We ran r2SCAN+rVV10 on glassy gallium-tellurium-selenium (7 at.% Ga, 75 at.% Te and 18 at.% Se) (remark: a learned potential made the glass) and found that its dens. is 5.495 g/cm^3, its E is 19.083 GPa, its average number of nearest neighbors per atom is 2.353, its average bond length d_avg is 2.718 angstrom and its formation energy per atom (E_form) is 0.004 eV atom⁻¹.